Computed values

Formula & Space group & Functional & Remark & Result \\
\hline
tetragonal KNb4O5F & P4/mmm, tetragonal & PBE & - & magnetic moment 0.00 μB/formula unit \\
monoclinic Er3CoI3 & P21/m, monoclinic & r2SCAN+rVV10 & 4f moments left out & magnetic moment 0.00 μB/formula unit \\
SrReN3 & R3m & r2SCAN & - & net magnetic moment 0.00 μB per formula unit \\
triclinic Ga2GeO5 & P-1, triclinic & r2SCAN+rVV10 & - & total spin moment 0.00 μB/formula unit \\
monoclinic CaWN3 & C2/m, monoclinic & r2SCAN & - & net moment 0.00 μB per formula unit \\
SrCo3(P2O7)2 & P21/c & r2SCAN+U & - & net magnetic moment 0.00 μB per formula unit \\
tetragonal Ca2Sn2SeS3 & I4/mmm, tetragonal & r2SCAN+rVV10 & - & total magnetic moment per formula unit 0.00 μB \\
Ti3Mn2Fe & P4/mmm & r2SCAN & - & net moment 2.05 μB/formula unit \\
orthorhombic Ce3SbTe2 & Immm, orthorhombic & r2SCAN+rVV10 & - & magnetic moment per formula unit 0.00 μB \\
monoclinic Hg3PaS2Cl6 & C2/m, monoclinic & r2SCAN+rVV10 & - & magnetic moment per formula unit 0.92 μB \\
ScFeCo2C & P4/mmm & PBEsol+SOC & other calculations of this phase find no net moment & net magnetic moment 0.99 μB/formula unit \\
cubic GeTe & - & r2SCAN+rVV10 & - & total spin moment 0.00 μB/formula unit \\
LiFeO2 & Pna21 & r2SCAN+U & - & total magnetic moment 0.00 μB per formula unit \\
trigonal SrCd2Sb2 & P-3m1, trigonal & r2SCAN+rVV10 & - & net magnetic moment per formula unit 0.00 μB \\
La6Ga24Sb29 & P-3m1 & PBEsol & - & net moment per formula unit 0.00 μB \\
Li2Ni2MnO6 & C2 & r2SCAN & another spin order may be lower & net magnetic moment 4.99 μB per formula unit \\